Computed values

| formula | system | functional | remark | result |
|---|---|---|---|---|
| a-Si36.36N18.18O45.45 (at.%) | O vacancy defect, mean over sites, Fermi level at the valence band's top, against O2 molecules | HSE06 | this method failed its lab check in oxides; a learned potential made the glass; HSE06 spreads holes too much in silica | defect formation energy E_f in the +2 charge state 3.57 eV; defect formation energy E_f in the +1 charge state 4.71 eV; defect formation energy E_f in the 0 charge state 5.01 eV; defect formation energy E_f in the -1 charge state 9.77 eV; defect formation energy E_f in the -2 charge state 13.95 eV |
| a-La20Al20O60 (at.%) | F-for-O substitution, mean over sites, Fermi level at the valence band's top, against F2 molecules and O2 molecules | HSE06 | this method failed its lab check; a learned potential made the glass; the carrier often lies away from the defect | defect formation energy E_f in the 0 charge state 1.04 eV; defect formation energy E_f in the -1 charge state 5.47 eV |
| a-Zr33.33O66.67 (at.%) | Ti interstitial, mean over sites, Fermi level at the valence band's top, against ω-Ti | r²SCAN | the same calculation in HSE06 failed its lab check; a learned potential made the glass | defect formation energy E_f in the +4 charge state -11.07 eV; defect formation energy E_f in the +3 charge state -8.79 eV; defect formation energy E_f in the +2 charge state -5.81 eV; defect formation energy E_f in the +1 charge state -2.36 eV; defect formation energy E_f in the 0 charge state 1.30 eV |
| a-Ti33.33O66.67 (at.%) | F interstitial, mean over sites, Fermi level at the valence band's top, against F2 molecules | HSE06 | this method failed its lab check; a learned potential made the glass; the carrier often lies away from the defect | defect formation energy E_f in the 0 charge state -0.72 eV |
| melt-quenched amorphous InGaZnO4 | point defect F_O, mean over sites, Fermi level at the valence band's top, against F2 molecules and O2 molecules | HSE06 | this method failed its lab check; a learned potential made the glass | defect formation energy E_f in the +1 charge state -3.40 eV |
| a-In40O60 (at.%) | Pd-for-In substitution, mean over sites, Fermi level at the valence band's top, against fcc Pd and tetragonal In | r²SCAN | the same calculation in HSE06 failed its lab check; a learned potential made the glass; only 3 of 6 sites gave a value | defect formation energy E_f in the -2 charge state 7.79 eV |